Simulation summary

MoZr2CeO8 (#65) | r2SCAN+U shifted to the HSE06 gap | direct absorption edge (α = 10 μm⁻¹) 2.02 eV | maximum theoretical PV efficiency for a 0.5-micrometer-thick absorber (direct absorption only) 18.4 %
InZn3Sr4 (#25) | r2SCAN | ħω_p 3.45 eV | root-mean-square Fermi velocity 4.25 ×10⁵ m/s | bulk resistivity × electron mean free path 19.1 ×10⁻¹⁶ Ω m² | minimum plasma frequency 1.98 eV | maximum plasma frequency 4.26 eV | ρλ along the most favorable axis 12.7 ×10⁻¹⁶ Ω m²
GaIn3BNP4 (#8) | PBEsol | D(E) averaged from about 0.4 eV below to about 0.4 eV above E_F 0.049 states/eV per atom | energy relative to the composition-weighted average of Ga4BNP4 and In4BNP4 in their Cm forms 5.963 meV atom⁻¹
AlCo2Si2 (#164), Sn incorporated on the Si sublattice (SnSi), substituted fraction x = 1/18 | PBEsol | substitution energy E_sub 1.53 eV
Sn4Se2STe (#65) | LDA | formation energy -0.41 eV per atom
GaIn2As3 (#119) | r2SCAN+rVV10 (remark: without LO-TO splitting) | highest-frequency Γ mode without LO–TO splitting 248 cm^-1
SnMnAg2S4 (#121) | r2SCAN shifted to the HSE06 gap | ordinary refractive index at 589 nm 2.65 | index of refraction along c at a wavelength of 589 nm 2.77
InBiSrBaS5 (#36) | PBEsol | electron effective mass 0.27 m_e
GaAlAg2S4 (#121) | r2SCAN | bulk modulus B_0 70 GPa
AlLiFr2P2 (#72) | r2SCAN+rVV10 | electron m* (∥ c) 0.23 m_e | electron mass parallel to the a-axis 0.25 m_e | effective electron mass in the b direction 0.38 m_e
Mg2OSe (#59), N incorporated on the Se sublattice (NSe) | r2SCAN with HSE06 band edges (remark: further charges may be stable) | E_ZPL (electron capture, initial charge 0) 2.73 eV | reorganisation energy λ for electron capture by a centre of charge 0 0.97 eV | avg. phonon energy (e⁻ capture at q = 0) 39 meV | lower-bound Huang-Rhys factor for capture of an electron by the defect with charge 0 24.8 | classical activation energy for non-radiative electron capture by a centre of charge 0 0.81 eV | luminescence peak if a centre of charge 0 captures an electron radiatively 1.77 eV
Ni3MgP2 (#12) | r2SCAN | reflectivity (450 nm) 46 % | reflectivity (550 nm) 49 % | reflectivity (633 nm) 52 % | reflectivity (650 nm) 53 %
CuFeHf2 (#225) | r2SCAN | ħω_p 4.30 eV | root-mean-square Fermi velocity 4.14 ×10⁵ m/s | bulk resistivity × electron mean free path 11.8 ×10⁻¹⁶ Ω m² | transport spin polarization P_t 36 %
GaAu2Mn (#225) | PBEsol+SOC | D(E) averaged from about 0.2 eV below to about 0.2 eV above E_F 0.422 states/eV per atom | maximum atom-resolved spin moment 3.811 μ_B | largest magnitude of the atomic orbital moment μ_L 0.014 μ_B
PdTa2S5 (#12) | r2SCAN | C44 21.5 GPa | C55 2.1 GPa | C66 29.5 GPa | C15 -1.6 GPa | C25 0.0 GPa | C35 4.1 GPa
ZrLiKTe3 (#11) | r2SCAN+rVV10 | distance to the convex hull 1 meV atom⁻¹ | cohesion energy 3.84 eV per atom | volumetric mass density 4.59 g cm⁻³ | DFT+SOC formation energy -1.163 eV per atom